Calculated properties

compound; method; remark; result
tetragonal Sn(101)/monoclinic Sc₂Si₂O₇(110) stack; r2SCAN+rVV10; this method failed a lab check: work of separation; work of separation per unit area 0.408 J/m²
orthorhombic YF₃(111)/cubic InSb(110) stack; r2SCAN+rVV10; -; "work of separation per unit area 0.547 J/m²; shortest interatomic distance across the interface 2.25 Å; interface dipole Δ -0.641 eV"
cubic Na₂S(111)/hexagonal CdS(101̄0) stack; r2SCAN+rVV10; -; "work of separation per unit area 0.51 J/m²; shortest interatomic distance across the interface 2.65 Å; interface dipole Δ -2.57 eV"
tetragonal SrMoO₄(001)/orthorhombic La₂TiO₅(100) stack; r2SCAN+rVV10; -; "work of separation per unit area 1.19 J/m²; shortest interatomic distance across the interface 1.97 Å; interface dipole Δ 0.524 eV"
cubic LaSb(100)/trigonal SnS₂(0001) stack; r2SCAN+rVV10; this method failed a lab check: work of separation; work of separation per unit area 0.61 J/m²
tetragonal Bi₂OS₂(001)/zircon-type HfSiO₄(100) stack; r2SCAN+rVV10; -; "work of separation per unit area 0.533 J/m²; shortest interatomic distance across the interface 2.74 Å; interface dipole Δ -0.273 eV"
fluorite CaF₂(111)/hexagonal GaN(0001)A stack; r2SCAN+rVV10; -; "work of separation per unit area 1.26 J/m²; shortest interatomic distance across the interface 1.97 Å; interface dipole Δ 0.817 eV"
R-3 La4Ti3O12(0001) on R3m MoS2(0001); r2SCAN+rVV10; -; "work of separation per unit area 0.518 J/m²; shortest interatomic distance across the interface 3.15 Å; interface dipole Δ -0.365 eV"
hexagonal LaCu₂(0001)/fcc Cu(100) stack, fit 4; r2SCAN+rVV10; -; "work of separation per unit area 3.02 J/m²; shortest interatomic distance across the interface 2.29 Å; V_CPD -0.354 eV"
tetragonal Ta₂Ni(110)/zircon-type ZrSiO₄(110) stack; r2SCAN+rVV10; this method failed a lab check: work of separation; work of separation per unit area 2.14 J/m²
bilayer Hg3AsSe4I; r2SCAN+rVV10; -; "separation energy per unit area 0.307 J/m²; shear stiffness 24.8 GPa/nm; gap between the layers' outermost nuclei 1.63 Å"
hexagonal WSe₂(0001)/orthorhombic SrCO₃(001) stack; r2SCAN+rVV10; -; "work of separation per unit area 0.30 J/m²; shortest interatomic distance across the interface 3.15 Å; interface dipole Δ 0.27 eV"
cubic AuZn(111)/fcc Au(111) stack; r2SCAN+rVV10; -; "work of separation per unit area 2.16 J/m²; shortest interatomic distance across the interface 2.46 Å; V_CPD -0.654 eV"
tetragonal YSi₂(101)/tetragonal CuAlS₂(101) stack; r2SCAN+rVV10; this method failed a lab check: work of separation; work of separation per unit area 1.35 J/m²
cubic LuPd(110)/hexagonal MoN(101̄0) stack; r2SCAN+rVV10; -; "work of separation per unit area 3.03 J/m²; shortest interatomic distance across the interface 2.09 Å; V_CPD -0.871 eV"
Pnma YAlO3(100) on Fd-3m C(100); r2SCAN+rVV10; -; "work of separation per unit area 2.17 J/m²; shortest interatomic distance across the interface 1.42 Å; interface dipole Δ -1.29 eV"
A15 Nb₃Te(100)/hexagonal Ti₂InN(0001) stack, fit 2; r2SCAN+rVV10; -; "work of separation per unit area 3.78 J/m²; shortest interatomic distance across the interface 2.78 Å; V_CPD -0.987 eV"
cubic ZnGa₂O₄(110)/perovskite SrBiO₃(010) stack; r2SCAN+rVV10; -; "work of separation per unit area 2.15 J/m²; shortest interatomic distance across the interface 1.87 Å; interface dipole Δ 2.08 eV"
P6/mmm SrPd5(0001) on I4/mmm Y2BiO2(001); r2SCAN+rVV10; -; "work of separation per unit area 3.34 J/m²; shortest interatomic distance across the interface 2.67 Å; V_CPD 1.03 eV"
Pm-3m TbHg(111) on Pmmn Ag3Sn(100); r2SCAN+rVV10; -; "work of separation per unit area 1.93 J/m²; shortest interatomic distance across the interface 2.86 Å; V_CPD -1.88 eV"
Ca(001)/orthorhombic perovskite-type LaScO₃(001) interface; r2SCAN+rVV10; this method failed a lab check: a work of adhesion's change between two substrates; "interface separation energy 1.17 J/m²; W_adh (upper limit 2 × metal surface energy) 1.10 J/m²; contact angle 0 deg"
cubic ZrRu(110)/rhombohedral LaCuO₃(101̄4) stack; r2SCAN+rVV10; -; "work of separation per unit area 5.36 J/m²; shortest interatomic distance across the interface 1.99 Å; V_CPD -1.63 eV"
ZrSi2-type HfGe₂(010)/monoclinic Sr₂B₂O₅(001) stack; r2SCAN+rVV10; this method failed a lab check: work of separation; work of separation per unit area 1.13 J/m²
orthorhombic Ca₃AsN(001)/tetragonal SnO₂(110) stack, fit 2; r2SCAN+rVV10; -; "work of separation per unit area 1.56 J/m²; shortest interatomic distance across the interface 2.26 Å; interface dipole Δ -3.65 eV"